Calculated properties

wurtzite gallium monoarsenide by HSE06+D3 -> cell volume V 88.20 Å³, number of formula units Z 2
InGaPSb (Pmm2, No. 25) by LDA -> cell volume V 105.5 Å³, number of formula units Z 1